ScRh2NiB [P4/mmm, tetragonal]
functional: r2SCAN meta-GGA
unit cell volume (5 atoms): 64.81 Å³

La4Bi3Sb [P2/c, monoclinic]
functional: r2SCAN+rVV10
cell volume: 575.2 Å³
number of atoms in the cell: 16

Fe3CrO8 [Cmmm, orthorhombic]
functional: r2SCAN meta-GGA
cell volume V (24 atoms): 230.4 Å³
volume per atom: 9.600 Å³

NaCl-type thallium monobromide
functional: DFT (PBE)
unit cell volume (Z = 4): 317.1 Å³
volume per atom: 39.63 Å³

InClBr2 [C2, monoclinic]
functional: rVV10
volume of the conventional unit cell (16 atoms): 481.9 Å³

Mg8Al16Ge8PN31 [Cm, monoclinic]
functional: r2SCANh
unit cell volume: 1434 Å³
number of atoms in the cell: 128

Nb2Ta [C2/m, monoclinic]
functional: DFT (PBEsol)
unit cell volume (6 atoms): 105.3 Å³

Fe3PbSb2 [P-6m2, hexagonal]
functional: HSE06 hybrid DFT
conventional cell volume (Z = 1): 124.1 Å³

Hf5TiN5 [C2/m, monoclinic]
functional: r2SCAN meta-GGA
volume of the conventional unit cell (Z = 2): 269.5 Å³

Fe13Ti7O30 [P1, triclinic]
functional: r2SCAN+U
unit cell volume: 522.5 Å³
number of formula units Z: 1

zinc-blende SnGe
functional: PET-OMat-S (machine-learned potential)
unit cell volume: 239.9 Å³
number of formula units Z: 4
volume per atom: 29.99 Å³

Li2CdSiSe4 [I-4, tetragonal]
functional: PET-OMat-S+D3(BJ) (machine-learned potential)
unit-cell volume: 376.1 Å³
number of atoms in the cell: 16

B5P2AsBiSb [P1]
functional: HSE03
unit cell volume (10 atoms): 145.7 Å³

divanadium pentoxide (V2O5) [P6_3/m, hexagonal]
functional: r2SCAN+D4
unit cell volume (Z = 6): 621.6 Å³

TaMoS4 [P-6m2, hexagonal]
functional: r2SCAN meta-GGA
unit-cell volume: 118.4 Å³
number of formula units Z: 1
volume per atom: 19.73 Å³

MnFeN2 [P-3m1, trigonal]
functional: r2SCAN meta-GGA
unit-cell volume: 35.20 Å³
number of atoms in the cell: 4
volume per atom: 8.800 Å³